Calculations on TiMn₃O₈ (R3̄m, No. 166) with r2SCAN+U+rVV10 yield a mean Bader basin volume (Mn) of 6.8 Å³, a mean Bader basin volume (Ti) of 6.8 Å³ and a mean Bader basin volume (O) of 12.6 Å³. With r2SCAN meta-GGA, we obtain for Rh₅V₄As₅ (I4̄, No. 82) a mean Bader basin volume (V) of 10.4 Å³, a mean Bader basin volume (Rh) of 18.8 Å³ and a mean Bader basin volume (As) of 20.2 Å³. Calculations on SnGa₅Ca₂ (Cmcm, No. 63) with r2SCAN meta-GGA yield a mean Bader basin volume (Ca) of 15.0 Å³, a mean Bader basin volume (Ga) of 22.2 Å³ and a mean Bader basin volume (Sn) of 35.6 Å³. With r2SCAN+rVV10, we obtain for PbSrRb₂Br₆ (P2₁/c, No. 14) a mean Bader basin volume (Rb) of 29.3 Å³, a mean Bader basin volume (Sr) of 19.3 Å³, a mean Bader basin volume (Pb) of 25.0 Å³ and a mean Bader basin volume (Br) of 44.2 Å³. Calculations on Pt₂PdSr₂ (C2/c, No. 15) with r2SCAN meta-GGA yield a mean Bader basin volume (Sr) of 18.5 Å³, a mean Bader basin volume (Pd) of 24.9 Å³ and a mean Bader basin volume (Pt) of 26.9 Å³. Calculations on Tl3CdPu2S6 (C2/m) with r2SCAN+rVV10 yield a mean Bader basin volume (Tl) of 29.3 Å³, a mean Bader basin volume (Cd) of 17.4 Å³, a mean Bader basin volume (Pu) of 19.4 Å³ and a mean Bader basin volume (S) of 27.4 Å³. Calculations on AuPtBa₂N (P4/mmm, No. 123) with r2SCAN+rVV10 yield a mean Bader basin volume (Ba) of 25.5 Å³, a mean Bader basin volume (Pt) of 26.6 Å³, a mean Bader basin volume (Au) of 34.6 Å³ and a mean Bader basin volume (N) of 12.3 Å³. Calculations on YLa₅N₆ (C2/m, No. 12) with r2SCAN meta-GGA yield a mean Bader basin volume (La) of 19.7 Å³, a mean Bader basin volume (Y) of 14.2 Å³ and a mean Bader basin volume (N) of 17.2 Å³. With r2SCAN meta-GGA, we obtain for Nd₅As₂O₁₀Cl (C2/m, No. 12) a mean Bader basin volume (Nd) of 17.1 Å³, a mean Bader basin volume (As) of 14.7 Å³, a mean Bader basin volume (O) of 14.4 Å³ and a mean Bader basin volume (Cl) of 28.9 Å³. With r2SCAN+rVV10, we obtain for PdTl₃Na₃Br₈ (C2/m, No. 12) a mean Bader basin volume (Na) of 9.6 Å³, a mean Bader basin volume (Tl) of 32.4 Å³, a mean Bader basin volume (Pd) of 20.5 Å³ and a mean Bader basin volume (Br) of 38.8 Å³. Calculations on Mg2AuGa3 (Pmm2) with r2SCAN meta-GGA yield a mean Bader basin volume (Mg) of 6.5 Å³, a mean Bader basin volume (Au) of 29.0 Å³ and a mean Bader basin volume (Ga) of 22.5 Å³. Calculations on Fe₂MnTaC (P4/mmm, No. 123) with r2SCAN meta-GGA yield a mean Bader basin volume (Ta) of 14.3 Å³, a mean Bader basin volume (Mn) of 11.0 Å³, a mean Bader basin volume (Fe) of 11.1 Å³ and a mean Bader basin volume (C) of 8.5 Å³.